Compound	Symmetry	Case	Functional	Remark	Result
bixbyite In2O3	Ia-3	C on O's site next to Hf on In's site	HSE06	-	binding energy (energy cost of separating the pair) for EF at the CBM -0.28 eV; binding energy (energy cost of separating the pair) for neutral defects -0.28 eV
monoclinic zirconium oxide	-	(C(O)–Si(Zr)) defect complex	r²SCAN	the host may rearrange around C_O(+4)	binding energy (energy cost of separating the pair) for (C(O)-Si(Zr))⁴⁺ from C(O)⁴⁺ + Si(Zr)⁰ 2.84 eV
wurtzite BeO	P63mc	F on O's site next to a vacancy of Be	HSE06	some electrons of F_O(-3) may be the host's own	binding energy (energy cost of separating the pair) for EF at the CBM -1.53 eV
low quartz (silicon dioxide)	-	(Al(Si)–Hᵢ) defect complex	HSE06	Al_Si–H_i(-2) is lower with its parts further apart	binding energy (energy cost of separating the pair) for EF at the CBM -1.08 eV